Simulation summary

| crystal | space group | functional | maximum magnitude of the atomic-sphere moment μ(Cr) [μ_B] |
|---|---|---|---|
| triclinic C2 Ca1 Cr1 O6 | P-1, No. 2 | hybrid DFT (HSE06) | 3.18 |